First-principles data

r2SCAN run on Ta3Ni2Si [No. 227] finished: distance to the convex hull = 84 meV/atom, E_coh per atom = 6.73 eV per atom, density of states at the Fermi energy = 0.66 per eV per atom, unenhanced Sommerfeld coefficient γ = 9.36 mJ/(mol K²), ρ_calc = 13.32 g/cc, ΔH_f (incl. SOC) = -0.430 eV per atom
r2SCAN run on SrLa2Sn2 [No. 127] finished: distance to the convex hull = 64 meV/atom, E_coh per atom = 4.05 eV per atom, density of states at the Fermi energy = 0.44 per eV per atom, unenhanced Sommerfeld coefficient γ = 5.25 mJ/(mol K²), ρ_calc = 5.82 g/cc, ΔH_f (incl. SOC) = -0.817 eV per atom
r2SCAN run on CaAu6Sn2 [No. 123] finished: distance to the convex hull = 122 meV/atom, E_coh per atom = 3.46 eV per atom, density of states at the Fermi energy = 0.29 per eV per atom, unenhanced Sommerfeld coefficient γ = 6.21 mJ/(mol K²), ρ_calc = 12.46 g/cc, ΔH_f (incl. SOC) = -0.219 eV per atom
r2SCAN run on ordered Ta0.5Nb0.5As [No. 44] finished: distance to the convex hull = 0.0 meV/atom, E_coh per atom = 5.75 eV per atom, density of states at the Fermi energy = 0.05 per eV per atom, unenhanced Sommerfeld coefficient γ = 0.26 mJ/(mol K²), ρ_calc = 10.07 g/cc, ΔH_f (incl. SOC) = -0.716 eV per atom